Computed values

Crystal; Symmetry; Method; Result
Co6SrAs4; P-6m2, No. 187; r2SCAN; largest on-site spin moment (sphere-integrated) 1.24 μ_B
UK2Te3; C2/m, No. 12; r2SCAN+rVV10; largest on-site spin moment (sphere-integrated) 2.26 μ_B
SnAg2Sc8; C2/m, No. 12; r2SCAN; largest on-site spin moment (sphere-integrated) 0.28 μ_B
Pt4PdV5; P4/mmm, No. 123; r2SCAN; largest on-site spin moment (sphere-integrated) 1.22 μ_B
Ni2Sc5Y; Cmcm, No. 63; r2SCAN; "largest on-site spin moment (sphere-integrated) 0.21 μ_B; altermagnetic stabilisation energy, min E_other − min EAM -12 meV per magnetic atom"
Fe4BaB4; P4_2/n, No. 86; r2SCAN; "largest on-site spin moment (sphere-integrated) 2.08 μ_B; altermagnetic stabilisation energy, min E_other − min EAM -66 meV per magnetic atom"
CoNi2Zn4; I4/mmm; r2SCAN; largest on-site spin moment (sphere-integrated) 0.96 μ_B
Al4FeY2Ge2; I4/mmm, No. 139; r2SCAN; largest on-site spin moment (sphere-integrated) 1.18 μ_B
GaBa6Si2; Immm, No. 71; r2SCAN; largest on-site spin moment (sphere-integrated) 0.37 μ_B
Sn2CrTi6; P-62m, No. 189; r2SCAN; largest on-site spin moment (sphere-integrated) 2.07 μ_B
V4Ni4SrBaO16; I-4c2, No. 120; r2SCAN+U; "largest on-site spin moment (sphere-integrated) 1.68 μ_B; splitting between spin-up and spin-down bands averaged over the top 1 eV of filled states 0.015 eV; avg. spin splitting (CBM to CBM + 1 eV) 0.017 eV; altermagnetic stabilisation energy, min E_other − min EAM 0.0 meV per magnetic atom"
NiFe2MgC; P4/mmm, No. 123; r2SCAN; "largest on-site spin moment (sphere-integrated) 2.28 μ_B; altermagnetic stabilisation energy, min E_other − min EAM -153 meV per magnetic atom"